Calculated properties

DFT-r2SCAN predicts that trigonal IrMn8Nb3 (P3m1, trigonal) has a partial DOS of Nb 4d states at E_F per eV and Nb atom of 0.83, a partial DOS of Mn 3d states at E_F per eV and Mn atom of 0.57 and a partial DOS of Ir 5d states at E_F per eV and Ir atom of 0.58. DFT-r2SCAN predicts that tetragonal Sc5Si2Sb (I4/mcm, tetragonal) has a partial DOS of Sc 3d states at E_F per eV and Sc atom of 0.97, a partial DOS of Si 3p states at E_F per eV and Si atom of 0.15, a partial DOS of Sb 5s states at E_F per eV and Sb atom of 0.009 and a partial DOS of Sb 5p states at E_F per eV and Sb atom of 0.053. DFT-r2SCAN predicts that NiRhSi (P4/nmm) has a partial DOS of Ni 3d states at E_F per eV and Ni atom of 0.77, a partial DOS of Rh 4d states at E_F per eV and Rh atom of 0.79 and a partial DOS of Si 3p states at E_F per eV and Si atom of 0.21. DFT-r2SCAN predicts that tetragonal Nb4CaO6 (P4/mmm, tetragonal) has a partial DOS of Ca 3d states at E_F per eV and Ca atom of 0.034, a partial DOS of Nb 4d states at E_F per eV and Nb atom of 0.46 and a partial DOS of O 2p states at E_F per eV and O atom of 0.044. DFT-r2SCAN predicts that tetragonal InIr4Sr2Ge3 (P-4m2, tetragonal) has a partial DOS of Sr 4d states at E_F per eV and Sr atom of 0.31, a partial DOS of Ir 5d states at E_F per eV and Ir atom of 0.41, a partial DOS of In 5s states at E_F per eV and In atom of 0.075, a partial DOS of In 5p states at E_F per eV and In atom of 0.32, a partial DOS of Ge 4s states at E_F per eV and Ge atom of 0.061 and a partial DOS of Ge 4p states at E_F per eV and Ge atom of 0.28. DFT-r2SCAN predicts that hexagonal Rh6MgGe4 (P-6m2, hexagonal) has a partial DOS of Rh 4d states at E_F per eV and Rh atom of 0.54, a partial DOS of Ge 4s states at E_F per eV and Ge atom of 0.049 and a partial DOS of Ge 4p states at E_F per eV and Ge atom of 0.14. DFT-r2SCAN gives hexagonal Al3NiCa2 (P6_3/mmc, hexagonal) a partial DOS of Ca 3d states at E_F per eV and Ca atom of 0.30, a partial DOS of Ni 3d states at E_F per eV and Ni atom of 0.47 and a partial DOS of Al 3p states at E_F per eV and Al atom of 0.43. DFT-r2SCAN predicts that tetragonal Pt6RhHf (P4/mmm, tetragonal) has a partial DOS of Hf 5d states at E_F per eV and Hf atom of 0.16, a partial DOS of Rh 4d states at E_F per eV and Rh atom of 1.70 and a partial DOS of Pt 5d states at E_F per eV and Pt atom of 0.77. r²SCAN+rVV10 gives monoclinic U3Fr2S6 (C2/m, monoclinic) a partial DOS of U 6d states at E_F per eV and U atom of 0.14, a partial DOS of U 5f states at E_F per eV and U atom of 0.96 and a partial DOS of S 3p states at E_F per eV and S atom of 0.053. DFT-r2SCAN predicts that Pd12Pt5Ag (C2/m) has a partial DOS of Pd 4d states at E_F per eV and Pd atom of 1.17, a partial DOS of Pt 5d states at E_F per eV and Pt atom of 1.45 and a partial DOS of Ag 4d states at E_F per eV and Ag atom of 0.16. DFT-r2SCAN gives NiAuZn6 (C2/m) a partial DOS of Ni 3d states at E_F per eV and Ni atom of 0.47, a partial DOS of Au 5d states at E_F per eV and Au atom of 0.047 and a partial DOS of Zn 3d states at E_F per eV and Zn atom of 0.005. DFT-r2SCAN predicts that HfZrSbAs (P63mc) has a partial DOS of Hf 5d states at E_F per eV and Hf atom of 0.40, a partial DOS of Zr 4d states at E_F per eV and Zr atom of 0.51, a partial DOS of Sb 5s states at E_F per eV and Sb atom of 0.005, a partial DOS of Sb 5p states at E_F per eV and Sb atom of 0.035, a partial DOS of As 4s states at E_F per eV and As atom of 0.001 and a partial DOS of As 4p states at E_F per eV and As atom of 0.023. DFT-r2SCAN predicts that hexagonal InAgZr (P-6m2, hexagonal) has a partial DOS of Zr 4d states at E_F per eV and Zr atom of 0.68, a partial DOS of Ag 4d states at E_F per eV and Ag atom of 0.040, a partial DOS of In 5s states at E_F per eV and In atom of 0.003 and a partial DOS of In 5p states at E_F per eV and In atom of 0.085. DFT-r2SCAN predicts that orthorhombic NbHf3B4 (Amm2, orthorhombic) has a partial DOS of Hf 5d states at E_F per eV and Hf atom of 0.65, a partial DOS of Nb 4d states at E_F per eV and Nb atom of 0.58 and a partial DOS of B 2p states at E_F per eV and B atom of 0.087. DFT-r2SCAN gives orthorhombic RuLiO4 (Cmcm, orthorhombic) a partial DOS of Ru 4d states at E_F per eV and Ru atom of 1.42 and a partial DOS of O 2p states at E_F per eV and O atom of 0.58. DFT-r2SCAN gives YMg2Au4Ga (R-3m) a partial DOS of Y 4d states at E_F per eV and Y atom of 0.88, a partial DOS of Au 5d states at E_F per eV and Au atom of 0.067, a partial DOS of Ga 4s states at E_F per eV and Ga atom of 0.096 and a partial DOS of Ga 4p states at E_F per eV and Ga atom of 0.41. DFT-r2SCAN gives triclinic Ga3Zn2Y (P-1, triclinic) a partial DOS of Y 4d states at E_F per eV and Y atom of 0.46, a partial DOS of Zn 3d states at E_F per eV and Zn atom of 0.010, a partial DOS of Ga 4s states at E_F per eV and Ga atom of 0.032 and a partial DOS of Ga 4p states at E_F per eV and Ga atom of 0.27. DFT-r2SCAN gives orthorhombic Pt2Ru (Cmcm, orthorhombic) a partial DOS of Ru 4d states at E_F per eV and Ru atom of 1.36 and a partial DOS of Pt 5d states at E_F per eV and Pt atom of 0.94. DFT-r2SCAN predicts that YZrTaN3 (P21/m) has a partial DOS of Y 4d states at E_F per eV and Y atom of 0.14, a partial DOS of Zr 4d states at E_F per eV and Zr atom of 0.34, a partial DOS of Ta 5d states at E_F per eV and Ta atom of 0.64 and a partial DOS of N 2p states at E_F per eV and N atom of 0.11. DFT-r2SCAN predicts that tetragonal Mo2NbZr (P4/mmm, tetragonal) has a partial DOS of Zr 4d states at E_F per eV and Zr atom of 0.74, a partial DOS of Nb 4d states at E_F per eV and Nb atom of 0.61 and a partial DOS of Mo 4d states at E_F per eV and Mo atom of 1.16. DFT-r2SCAN predicts that rhombohedral Al12Ni6Ca (R-3m, rhombohedral) has a partial DOS of Ca 3d states at E_F per eV and Ca atom of 0.099, a partial DOS of Ni 3d states at E_F per eV and Ni atom of 0.13 and a partial DOS of Al 3p states at E_F per eV and Al atom of 0.11. DFT-r2SCAN predicts that tetragonal InPdMg (I4mm, tetragonal) has a partial DOS of Pd 4d states at E_F per eV and Pd atom of 0.14, a partial DOS of In 5s states at E_F per eV and In atom of 0.087 and a partial DOS of In 5p states at E_F per eV and In atom of 0.43. DFT-r2SCAN gives rhombohedral Ga3Cu3Mg (R-3, rhombohedral) a partial DOS of Cu 3d states at E_F per eV and Cu atom of 0.077, a partial DOS of Ga 4s states at E_F per eV and Ga atom of 0.037 and a partial DOS of Ga 4p states at E_F per eV and Ga atom of 0.31. DFT-r2SCAN predicts that Pd4CuAg3 (I4/mmm) has a partial DOS of Pd 4d states at E_F per eV and Pd atom of 0.47, a partial DOS of Cu 3d states at E_F per eV and Cu atom of 0.17 and a partial DOS of Ag 4d states at E_F per eV and Ag atom of 0.069. DFT-r2SCAN gives monoclinic PdNi3TiZrHfAs4 (Pm, monoclinic) a partial DOS of Hf 5d states at E_F per eV and Hf atom of 0.14, a partial DOS of Zr 4d states at E_F per eV and Zr atom of 0.18, a partial DOS of Ti 3d states at E_F per eV and Ti atom of 0.28, a partial DOS of Ni 3d states at E_F per eV and Ni atom of 0.13, a partial DOS of Pd 4d states at E_F per eV and Pd atom of 0.061 and a partial DOS of As 4s states at E_F per eV and As atom of 0.003. DFT-r2SCAN predicts that orthorhombic Au3La2Si (Fmmm, orthorhombic) has a partial DOS of La 5d states at E_F per eV and La atom of 0.88, a partial DOS of La 4f states at E_F per eV and La atom of 0.11, a partial DOS of Au 5d states at E_F per eV and Au atom of 0.069 and a partial DOS of Si 3p states at E_F per eV and Si atom of 0.45. DFT-r2SCAN predicts that Ni2GaSe3 (Cc) has a partial DOS of Ni 3d states at E_F per eV and Ni atom of 0.24, a partial DOS of Ga 4s states at E_F per eV and Ga atom of 0.004, a partial DOS of Ga 4p states at E_F per eV and Ga atom of 0.012 and a partial DOS of Se 4p states at E_F per eV and Se atom of 0.043. DFT-r2SCAN gives orthorhombic Cu3LaSr2O7 (Pmmm, orthorhombic) a partial DOS of Sr 4d states at E_F per eV and Sr atom of 0.012, a partial DOS of La 5d states at E_F per eV and La atom of 0.010, a partial DOS of La 4f states at E_F per eV and La atom of 0.012, a partial DOS of Cu 3d states at E_F per eV and Cu atom of 0.34 and a partial DOS of O 2p states at E_F per eV and O atom of 0.17. DFT-r2SCAN predicts that Hf2NbCo (P4/mmm) has a partial DOS of Hf 5d states at E_F per eV and Hf atom of 0.71, a partial DOS of Nb 4d states at E_F per eV and Nb atom of 0.88 and a partial DOS of Co 3d states at E_F per eV and Co atom of 0.25. DFT-r2SCAN gives monoclinic NiMgY (C2/m, monoclinic) a partial DOS of Y 4d states at E_F per eV and Y atom of 0.94 and a partial DOS of Ni 3d states at E_F per eV and Ni atom of 0.45. DFT-r2SCAN predicts that hexagonal Zn6Sc2Y (P6/mmm, hexagonal) has a partial DOS of Y 4d states at E_F per eV and Y atom of 0.98, a partial DOS of Sc 3d states at E_F per eV and Sc atom of 1.25 and a partial DOS of Zn 3d states at E_F per eV and Zn atom of 0.014. DFT-r2SCAN gives ScRh3Zn2 (P-3m1) a partial DOS of Sc 3d states at E_F per eV and Sc atom of 0.21, a partial DOS of Rh 4d states at E_F per eV and Rh atom of 0.50 and a partial DOS of Zn 3d states at E_F per eV and Zn atom of 0.015.